DFT results

[r²SCAN] PbFCl-type praseodymium oxychloride in P4/nmm, calculated at 600 K: 3rd-order/2nd-order force ratio in percent for thermal displacements with classical statistics = 20, percent 4-phonon contribution to τ⁻¹ of heat-carrying phonons = 16, percentage of lattice thermal conductivity from wave-like tunnelling = 7
[r²SCAN+U] Ca2MgFeC4O12 in P-1, calculated at 600 K: 3rd-order/2nd-order force ratio in percent for thermal displacements with classical statistics = 18, percent 4-phonon contribution to τ⁻¹ of heat-carrying phonons = 29, percentage of lattice thermal conductivity from wave-like tunnelling = 35
[r²SCAN] AgYOTe in P4/nmm, calculated at 300 K: 3rd-order/2nd-order force ratio in percent for thermal displacements with classical statistics = 19, percent 4-phonon contribution to τ⁻¹ of heat-carrying phonons = 10, percentage of lattice thermal conductivity from wave-like tunnelling = 11
[r²SCAN] SrCu2O3 in Cmmm, at 300 K: 3rd-order/2nd-order force ratio in percent for thermal displacements with classical statistics = 20, percent 4-phonon contribution to τ⁻¹ of heat-carrying phonons = 7, percentage of lattice thermal conductivity from wave-like tunnelling = 4
[r²SCAN+U] Tb2NiMnO6 in P21/c, at 300 K: 3rd-order/2nd-order force ratio in percent for thermal displacements with classical statistics = 14, percent 4-phonon contribution to τ⁻¹ of heat-carrying phonons = 6, percentage of lattice thermal conductivity from wave-like tunnelling = 5
[r²SCAN+rVV10] AgNd3SiSe7 in P63, calculated at 300 K: 3rd-order/2nd-order force ratio in percent for thermal displacements with classical statistics = 17, percent 4-phonon contribution to τ⁻¹ of heat-carrying phonons = 7, percentage of lattice thermal conductivity from wave-like tunnelling = 11
[r²SCAN+rVV10] HfS2 in R-3m, at 600 K: 3rd-order/2nd-order force ratio in percent for thermal displacements with classical statistics = 23, percent 4-phonon contribution to τ⁻¹ of heat-carrying phonons = 15, percentage of lattice thermal conductivity from wave-like tunnelling = 3
[r²SCAN] filled skutterudite Ru4ThP12, calculated at 300 K: 3rd-order/2nd-order force ratio in percent for thermal displacements with classical statistics = 12, percent 4-phonon contribution to τ⁻¹ of heat-carrying phonons = 6, percentage of lattice thermal conductivity from wave-like tunnelling = 2
[r²SCAN] Cs3B12H12I in R-3m, calculated at 300 K: 3rd-order/2nd-order force ratio in percent for thermal displacements with classical statistics = 16
[r²SCAN] Mo2NdTlO8 in P4/nnc, calculated at 300 K: 3rd-order/2nd-order force ratio in percent for thermal displacements with classical statistics = 14, percentage of lattice thermal conductivity from wave-like tunnelling = 30
[r²SCAN] Tb2O3 in Ia-3, at 600 K: 3rd-order/2nd-order force ratio in percent for thermal displacements with classical statistics = 21, percent 4-phonon contribution to τ⁻¹ of heat-carrying phonons = 5, percentage of lattice thermal conductivity from wave-like tunnelling = 14
[r²SCAN] SnSrGeO5 in C2/c, calculated at 300 K: 3rd-order/2nd-order force ratio in percent for thermal displacements with classical statistics = 15, percent 4-phonon contribution to τ⁻¹ of heat-carrying phonons = 12, percentage of lattice thermal conductivity from wave-like tunnelling = 10
[r²SCAN] α-sodium disulfide, calculated at 300 K: 3rd-order/2nd-order force ratio in percent for thermal displacements with classical statistics = 29, percent 4-phonon contribution to τ⁻¹ of heat-carrying phonons = 19, percentage of lattice thermal conductivity from wave-like tunnelling = 18
[r²SCAN] Ta3LuO9 in Pnma, calculated at 600 K: 3rd-order/2nd-order force ratio in percent for thermal displacements with classical statistics = 17, percent 4-phonon contribution to τ⁻¹ of heat-carrying phonons = 11, percentage of lattice thermal conductivity from wave-like tunnelling = 39
[r²SCAN] K2SrV4O12 in P4/nbm, at 300 K: 3rd-order/2nd-order force ratio in percent for thermal displacements with classical statistics = 15
[r²SCAN] strontium gallate (SrGa2O4) in P21/c, calculated at 300 K: 3rd-order/2nd-order force ratio in percent for thermal displacements with classical statistics = 17, percent 4-phonon contribution to τ⁻¹ of heat-carrying phonons = 18, percentage of lattice thermal conductivity from wave-like tunnelling = 35
[r²SCAN+U] GaMnYO5 in Pbam, calculated at 600 K: 3rd-order/2nd-order force ratio in percent for thermal displacements with classical statistics = 19, percent 4-phonon contribution to τ⁻¹ of heat-carrying phonons = 5, percentage of lattice thermal conductivity from wave-like tunnelling = 14
[r²SCAN] Fe13Ge3 in Pm-3m, at 600 K: 3rd-order/2nd-order force ratio in percent for thermal displacements with classical statistics = 21, percent 4-phonon contribution to τ⁻¹ of heat-carrying phonons = 10
[r²SCAN+U] Sc2MnO4 in Fd-3m, calculated at 300 K: 3rd-order/2nd-order force ratio in percent for thermal displacements with classical statistics = 16, percent 4-phonon contribution to τ⁻¹ of heat-carrying phonons = 4, percentage of lattice thermal conductivity from wave-like tunnelling = 3
[r²SCAN+U] V3SnO8 in P1, calculated at 600 K: 3rd-order/2nd-order force ratio in percent for thermal displacements with classical statistics = 21, percent 4-phonon contribution to τ⁻¹ of heat-carrying phonons = 4, percentage of lattice thermal conductivity from wave-like tunnelling = 14
[r²SCAN+rVV10] BiYSe3 in R3m, calculated at 600 K: 3rd-order/2nd-order force ratio in percent for thermal displacements with classical statistics = 26, percent 4-phonon contribution to τ⁻¹ of heat-carrying phonons = 12, percentage of lattice thermal conductivity from wave-like tunnelling = 7
[r²SCAN] BaCuO2 in Cmcm, at 300 K: 3rd-order/2nd-order force ratio in percent for thermal displacements with classical statistics = 19, percent 4-phonon contribution to τ⁻¹ of heat-carrying phonons = 17, percentage of lattice thermal conductivity from wave-like tunnelling = 6
[r²SCAN] CrAlPdO6 in P42nm, calculated at 600 K: 3rd-order/2nd-order force ratio in percent for thermal displacements with classical statistics = 17, percent 4-phonon contribution to τ⁻¹ of heat-carrying phonons = 5, percentage of lattice thermal conductivity from wave-like tunnelling = 6
[r²SCAN] Nb3Si2 in P4/mbm, at 300 K: 3rd-order/2nd-order force ratio in percent for thermal displacements with classical statistics = 12, percent 4-phonon contribution to τ⁻¹ of heat-carrying phonons = 5, percentage of lattice thermal conductivity from wave-like tunnelling = 1
[r²SCAN+rVV10] Ba2BiFeS5 in Pnma, at 600 K: 3rd-order/2nd-order force ratio in percent for thermal displacements with classical statistics = 28, percent 4-phonon contribution to τ⁻¹ of heat-carrying phonons = 9, percentage of lattice thermal conductivity from wave-like tunnelling = 21
[r²SCAN+rVV10] Ga5P3Te3 in Pmm2, calculated at 600 K: 3rd-order/2nd-order force ratio in percent for thermal displacements with classical statistics = 23, percent 4-phonon contribution to τ⁻¹ of heat-carrying phonons = 22, percentage of lattice thermal conductivity from wave-like tunnelling = 3
[r²SCAN] RhMgCuF6 in P42nm, calculated at 300 K: 3rd-order/2nd-order force ratio in percent for thermal displacements with classical statistics = 21, percent 4-phonon contribution to τ⁻¹ of heat-carrying phonons = 10, percentage of lattice thermal conductivity from wave-like tunnelling = 17
[r²SCAN] Ni2ZrMgSb2 in I-42d, calculated at 300 K: 3rd-order/2nd-order force ratio in percent for thermal displacements with classical statistics = 14, percent 4-phonon contribution to τ⁻¹ of heat-carrying phonons = 3, percentage of lattice thermal conductivity from wave-like tunnelling = 3
[r²SCAN] niobium dioxide (NbO2) in C2, calculated at 300 K: 3rd-order/2nd-order force ratio in percent for thermal displacements with classical statistics = 16, percent 4-phonon contribution to τ⁻¹ of heat-carrying phonons = 4, percentage of lattice thermal conductivity from wave-like tunnelling = 4
[r²SCAN+U] MoY3O6 in R-3, calculated at 600 K: 3rd-order/2nd-order force ratio in percent for thermal displacements with classical statistics = 21, percent 4-phonon contribution to τ⁻¹ of heat-carrying phonons = 5, percentage of lattice thermal conductivity from wave-like tunnelling = 9
[r²SCAN] SnAuYS3 in Pnma, calculated at 600 K: 3rd-order/2nd-order force ratio in percent for thermal displacements with classical statistics = 29, percent 4-phonon contribution to τ⁻¹ of heat-carrying phonons = 24, percentage of lattice thermal conductivity from wave-like tunnelling = 28
[r²SCAN] Ag2BeGeS4 in I-4, at 300 K: 3rd-order/2nd-order force ratio in percent for thermal displacements with classical statistics = 20, percent 4-phonon contribution to τ⁻¹ of heat-carrying phonons = 32, percentage of lattice thermal conductivity from wave-like tunnelling = 12